First-principles data

Q: What does PET-OMat-S (machine-learned potential) give for cubic NiIr3Ga4 (Im-3m, cubic)?
A: The bulk modulus is 194 GPa.

Q: What does r2SCAN+rVV10 give for cubic Ti3PbO (Pm-3m, cubic)?
A: The magnetic moment is 0.78 μB/atom.

Task: estimate the r2SCAN shifted to the HSE06 gap result for Ho2SiO5 (P21/c).
Answer: refractive index at long wavelengths 1.82, electronic permittivity 3.33, refractive index at 589 nm 1.84, birefringence at long wavelengths 0.022, birefringence at 589 nm 0.024 and Abbe number 60

Task: estimate the HSE06 result for Co3AuO6 (P2/m).
Answer: largest atomic moment 2.89 μB, magnetisation 0.00 T and lead of parallel spins over the best other order -141 meV per magnetic atom

Task: estimate the r2SCAN+rVV10 result for C13H14BClN4O4 (P-1).
Answer: electron mass (at 14° from b) 3.5 m_e, electron mass (at 22° from the normal to the bc plane) 6.0 m_e and electron mass (at 3° from the normal to the ab plane) 38 m_e

Task: estimate the PBEsol result for trigonal Na4Se3S (P3m1, trigonal).
Answer: electron effective mass 0.28 m_e

Q: What does r2SCAN+rVV10 give for Ba3InSe4Br (I4/mcm)?
A: The field gradient Vzz (Br) is -0.55 ×10²¹ V/m², the field gradient's asymmetry (Br) is 0.00, the quadrupole coupling size (Br) is 4.12 MHz and the highest NQR line (Br) is 2.06 MHz.

Task: estimate the r2SCAN and r2SCAN+rVV10 result for tetragonal MgHgTe2 (P-4m2, tetragonal) (remark: signs depend on the cell's orientation).
Answer: ions' part of the Pockels coefficient (r51) 6.18 pm/V and ions' part of the Pockels coefficient (r13) 1.79 pm/V